Calculated properties

Compound; Space group; Method; Result
InN; -; GFN1-xTB (tight binding); "cell volume V 69.66 Å³; number of formula units Z 2"
ordered Cd0.5Zn0.5S0.5Se0.5; P3m1; Stillinger-Weber (force field); "cell volume 95.30 Å³; number of atoms in the cell 4"
In3NP2; P3m1; PBEsol; "conventional cell volume (6 atoms) 131.4 Å³; volume per atom 21.90 Å³"
ZrHf3CN3; Amm2; PBEsol; volume of the conventional unit cell (16 atoms) 187.6 Å³
KNiF4; R-3; r²SCAN+U; "cell volume V (hexagonal axes) 745.2 Å³; number of formula units Z 9; volume per atom 13.80 Å³"
Sc2NbNi2C5; I4/mmm; r²SCAN; volume of the unit cell (Z = 2) 206.0 Å³
Ag3Zn2; R-3m; PBE; "unit-cell volume (hexagonal axes) 252.4 Å³; number of atoms in the cell 15"
NbRhP; Pnma; r²SCAN+rVV10; "volume of the unit cell 169.0 Å³; number of formula units Z 4"